Computed values

[r2SCAN] L21 Ni2HfGa: energy above hull = 56 meV/atom, cohesive energy = 5.18 eV/atom, states at Fermi level = 0.68 per eV per atom, unenhanced Sommerfeld coefficient = 6.44 mJ/(mol K²), density = 11.11 g/cm³, formation energy with spin-orbit coupling = -0.556 eV/atom
[r2SCAN] PtPS (P213): energy above hull = 112 meV/atom, cohesive energy = 4.53 eV/atom, states at Fermi level = 0.31 per eV per atom, unenhanced Sommerfeld coefficient = 2.22 mJ/(mol K²), density = 8.60 g/cm³, formation energy with spin-orbit coupling = -0.503 eV/atom
[r2SCAN] LaAl2 (P6/mmm): energy above hull = 27 meV/atom, cohesive energy = 4.22 eV/atom, states at Fermi level = 0.52 per eV per atom, unenhanced Sommerfeld coefficient = 3.72 mJ/(mol K²), density = 4.15 g/cm³; vs experiment: LaAl2 (Fd-3m): density 4.74 g/cm³ (X-ray density); LaAl2 (cubic Laves, Fd-3m): Sommerfeld coefficient 11.01 mJ/(mol K²) (specific heat)
[r²SCAN+rVV10] amorphous aluminum hafnium titanium oxide (Hf/(Al+Hf+Ti) = 0.34, Ti/(Al+Hf+Ti) = 0.1) (remark: a learned potential made the glass): vibrational entropy at 300 K = 1.92 k_B per atom, zero-point energy = 80.8 meV/atom
[r2SCAN] V4MoRu (P4/mmm): energy above hull = 10 meV/atom, cohesive energy = 5.37 eV/atom, states at Fermi level = 0.46 per eV per atom, unenhanced Sommerfeld coefficient = 6.60 mJ/(mol K²), density = 8.19 g/cm³
[PBEsol+DMFT] Y3IrNi2Al3 (P-62m): electronic heat capacity coefficient γ = 15.228 mJ/(mol K²)
[PBEsol+DMFT] CsTiS2 (R3m): electronic heat capacity coefficient γ = 18.992 mJ/(mol K²)
[r2SCAN] Mn2AgAu6 (C2/m): energy above hull = 41 meV/atom, cohesive energy = 3.50 eV/atom, states at Fermi level = 0.29 per eV per atom, unenhanced Sommerfeld coefficient = 6.21 mJ/(mol K²), density = 15.17 g/cm³, formation energy with spin-orbit coupling = -0.189 eV/atom
[r2SCAN] Y3CrS6 (Pnnm): vibrational entropy (50 K) = 16 J/(mol K), vibrational entropy (100 K) = 72 J/(mol K), vibrational entropy (200 K) = 187 J/(mol K), vibrational entropy (298 K) = 274 J/(mol K), vibrational entropy (600 K) = 439 J/(mol K), vibrational entropy (1000 K) = 564 J/(mol K)
[r2SCAN] RhPt6Cu (C2/m): energy above hull = 28 meV/atom, cohesive energy = 5.48 eV/atom, states at Fermi level = 1.31 per eV per atom, unenhanced Sommerfeld coefficient = 24.72 mJ/(mol K²), density = 18.86 g/cm³, formation energy with spin-orbit coupling = -0.056 eV/atom
[r2SCAN] CaAl2C2 (P-3m1): lowest optical phonon at the zone centre (negative if imaginary) = 202.1 cm⁻¹, mean linear thermal expansion coefficient at 300 K = 7.260 10⁻⁶/K, thermal expansion coefficient across the c axis at 300 K = 5.333 10⁻⁶/K, thermal expansion coefficient along the c axis at 300 K = 11.11 10⁻⁶/K, mean Grüneisen parameter at 300 K = 1.254, heat capacity at constant pressure at 300 K = 90.30 J/(mol K)
[r2SCAN] PuMgRuRh (F-43m): energy above hull = 49 meV/atom, cohesive energy = 4.54 eV/atom, states at Fermi level = 1.29 per eV per atom, unenhanced Sommerfeld coefficient = 12.16 mJ/(mol K²), density = 11.39 g/cm³, formation energy with spin-orbit coupling = -0.413 eV/atom
[r²SCAN+rVV10] a-Si3Te5Se2 (remark: a learned potential made the glass): vibrational entropy at 300 K = 4.82 k_B per atom, zero-point energy = 32.2 meV/atom
[r2SCAN] Ba2Zn3In5 (Ibam): energy above hull = 24 meV/atom, cohesive energy = 2.49 eV/atom, states at Fermi level = 0.38 per eV per atom, unenhanced Sommerfeld coefficient = 8.9 mJ/(mol K²), density = 6.56 g/cm³
[PBEsol+DMFT] Ni2CuAuSe8 (C2/m), in the Ni2CuAuTe8 lattice: electronic heat capacity coefficient γ = 17.88 mJ/(mol K²)
[PBEsol+DMFT] Fe3NiS6 (R-3): electronic heat capacity coefficient γ = 51.22 mJ/(mol K²)